DFT results

cubic LaGaF6 in Fm-3m, no. 225 was studied in DFT-PBEsol, where its cell volume equals 595.9 Å³ and its number of atoms in the cell equals 32.
Within r²SCAN+rVV10, orthorhombic Si3PF in Cmc21, no. 36 is found to have a cell volume (20 atoms) of 383.4 Å³.
rhombohedral Ba2AuAs in R-3m, no. 166 was studied in WC, where its cell volume (hexagonal axes) equals 434.9 Å³ and its number of atoms in the cell equals 12.
Within r²SCAN-L, trigonal VNbP2 in P-3m1, no. 164 is found to have a cell volume of 59.19 Å³ and a number of formula units Z of 1.